DFT results

| Formula | Symmetry | Theory | Result |
|---|---|---|---|
| TbZn2 | Imma | r2SCAN | cell volume V (Z = 4) 237.0 Å³ |
| SrLaRu2Si2 | P4mm | r2SCAN | cell volume V 134.9 Å³; number of formula units Z 1 |